Calculated properties

Compound, Space group, System, Method, Result
LiFeSiO4, Pc, -, r²SCAN+U+rVV10, V/N 11.9 A^3/atom
Cs2AgTcBr6, Fm-3m, -, r²SCAN, largest atom-resolved magnetic moment 3.10 Bohr magnetons; μ_0M_s 0.14 T; absolute spin polarisation at the Fermi level 100 %; energy by which FM order is favored over the best competing order 30 meV per magnetic atom
B3 BeSe, -, P = 12 GPa, PET-OMat-S (machine-learned potential), V/N 15.3 A^3/atom
Mg3Ti5C2O4, "R3m, No. 160", -, r²SCAN, V/N 10.9 A^3/atom